Simulation summary

When Ba2O(SeO4) (No. 12) (gap: HSE06, wavelength: 589, thickness: 500) is calculated with r²SCAN with independent particles and HSE06's gap, at 589 nm, the index of refraction at λ = 589 nm (if hν is below the direct bandgap) is 1.771 and the birefringence Δn at 589 nm for a photon energy below the direct gap is 0.039.